Formula & Symmetry & Case & Theory & Remark & Result \\
\hline
BaAg$_2$SnSe$_4$ & I222, orthorhombic & substitutional La impurity at the Ba site & hybrid DFT (HSE06) & further charges may be stable & trap level E$_t$ − E$_v$ (+/-) 0.76 eV; trap depth E$_c$ − E$_t$ (+/-) 0.11 eV \\
Au$_8$Zn$_2$Ge & Cm, monoclinic & - & DFT (r2SCAN) & - & plasma frequency 5.34 eV; r.m.s. Fermi speed 8.69 ×10⁵ m/s; product of electrical resistivity ρ and carrier mean free path λ 15.7 ×10⁻¹⁶ Ω m²; minimum plasma frequency 4.59 eV; maximum plasma frequency 5.78 eV; ρλ along the most favorable axis 13.7 ×10⁻¹⁶ Ω m² \\
Sr$_3$CdIrO$_6$ & R$\bar{3}$c, rhombohedral & evaluated at temperature T = 300 K & DFT (r2SCAN) & - & lattice thermal conductivity (k$_L$) 4.1 W/m-K; κ$_{lat}$ without phonon-isotope scattering 4.1 W/m-K; lattice thermal conductivity including grain-boundary scattering (100 nm grains) 3.1 W/m-K; thermal diffusivity of the lattice 1.6 mm²/s; isochoric heat capacity per unit volume 2.48 MJ/(m³ K); heat-capacity-weighted anharmonic linewidth (% of frequency) 2.7 \\
Ge$_2$P$_2$S$_6$ & P2$_1$/c, monoclinic & - & r²SCAN + SOC & - & SOC-corrected r2SCAN band gap 2.26 eV \\
Y$_2$OCl$_3$ & C2/m, monoclinic & - & r²SCAN+rVV10 shifted to the HSE06 gap & - & calculated onset energy in excess of the band gap E$_g$ 0.00 eV; direct absorption edge (α = 10 μm⁻¹) 1.83 eV; maximum theoretical PV efficiency for a 0.5-micrometer-thick absorber (direct absorption only) 28.4 % \\
LaYTe$_2$ & R3m, rhombohedral & - & r²SCAN+rVV10 & - & electronic DOS at the Fermi energy 0.36 per eV per atom \\
Na$_3$AmSb$_2$ & P$\bar{3}$m1, trigonal & - & hybrid DFT (HSE06) & - & calculated band gap 0.0 eV \\
TiSi$_3$O$_8$ & Cmmm, orthorhombic & - & PET-MAD-S 1.6 (machine-learned potential) & - & isotropic average of the lattice thermal conductivity tensor at room temperature 25.46 W/m-K; Tr(κ$_L$)/3 at room temperature with zero isotopic mass variance 25.75 W/m-K \\
CsCuTeBr$_6$ & C2, monoclinic & - & hybrid DFT (HSE06) & - & calculated band gap 2.2 eV \\
P-4m2 AlInP2(100) [zincblende (110)] on P42/mnm Bi2MgO6(110) & - & - & r²SCAN+rVV10 & - & work of separation W$_{sep}$ 4.50 J m-2; minimum atom–atom distance between film and substrate 1.61 angstrom \\
SrRu$_2$S$_6$ & P$\bar{3}$1m, trigonal & - & hybrid DFT (HSE06) & - & calculated band gap 0.6 eV \\
TiRu$_3$Al$_2$ & Cmmm, orthorhombic & (010) face, slab thickness = 19.0 Å & DFT (PBEsol) & - & density of states within about 0.2 eV of the Fermi energy 0.748 states/eV per atom \\
Pm-3m YbIn(111) on P63/mmc Nb2AlC(0001) & - & - & r²SCAN+rVV10 & - & work of separation W$_{sep}$ 3.13 J m-2; minimum atom–atom distance between film and substrate 2.94 angstrom; work function difference (film minus the substrate) -0.61 eV \\
CsTiSe$_2$ & C2/c, monoclinic & biaxial ε$_∥$ = -1%, (100) plane & PBEsol+DMFT & - & maximum PM-phase persistent d-shell moment 0.704 μ_B; maximum instantaneous local moment of a d shell 1.574 μ_B; quasiparticle mass enhancement 1/Z 2.232 \\
gallium vanadate & I$\bar{4}$, tetragonal & conduction electrons & r²SCAN + SOC & - & peak τ-scaled power factor σS²/τ at room temperature 5.4 ×10¹⁰ W/(m K² s); peak τ-scaled power factor σS²/τ at 600 K 12 ×10¹⁰ W/(m K² s); peak τ-scaled power factor σS²/τ at 900 K 16 ×10¹⁰ W/(m K² s) \\
ordered MnGa$_{0.5}$Al$_{0.5}$ & Pmmm, orthorhombic & - & DFT (r2SCAN) & - & Mn-projected mean phonon frequency 190 cm^-1; Ga-projected mean phonon frequency 162 cm^-1; Al-projected mean phonon frequency 280 cm^-1 \\
Ga$_2$Te$_2$BrCl & Cm, monoclinic & - & hybrid DFT (HSE06) & - & calculated direct gap E$_g$^dir 2.04 eV; calculated E$_g$^SOC 1.61 eV; calculated minimum direct band gap with spin-orbit coupling 1.91 eV \\
Ba$_3$GeS$_4$ & P4/mmm, tetragonal & - & DFT-LDA & doubtful: it includes the strain energy of another functional's geometry & enthalpy of formation -1.6 eV atom⁻¹ \\
Ba$_2$Ag$_2$ZnO$_2$Se$_2$ & I4/mmm, tetragonal & - & hybrid DFT (HSE06) & - & a-axis length 4.234 angstrom; cell length c 20.20 angstrom; density 6.836 g cm⁻³; average nearest-neighbor distance ⟨d$_{NN}$⟩ 2.542 angstrom \\
InGeS$_3$ & C2/m, monoclinic & holes & HSE06 + SOC & - & 600 K Seebeck coefficient when doped to 1e+18 carriers per cubic centimeter 680 μV/K; 600 K Seebeck coefficient when doped to 1e+19 carriers per cubic centimeter 482 μV/K; 600 K Seebeck coefficient when doped to 1e+20 carriers per cubic centimeter 284 μV/K; 600 K Seebeck coefficient when doped to 1e+21 carriers per cubic centimeter 90 μV/K \\
příbramite (CuSbSe2) & Pnma & Cr on Cu's site & DD-RSH-CAM & - & trap depth E$_c$ − E$_t$ (+/0) 0.44 eV \\
GaS$_2$ & P$\bar{1}$, triclinic & (010) face, S-terminated, with S and 2 Ga beneath, from the bulk band edges & hybrid DFT (HSE06) & - & valence band maximum below the vacuum level 5.8 eV \\
C$_{20}$H$_{22}$Cl$_2$N$_2$O$_6$PdS$_2$ & P$\bar{1}$, triclinic & - & hybrid DFT (HSE06) & - & calculated direct gap E$_g$^dir 2.56 eV; calculated E$_g$^SOC 2.51 eV \\
β-Ga2O3 & C2/m & Be on Ga's site next to Be on Ga's site & DFT (r2SCAN) & - & trap level E$_t$ − E$_v$ (0/-) 0.49 eV; trap level E$_t$ − E$_v$ (-/2-) 0.80 eV \\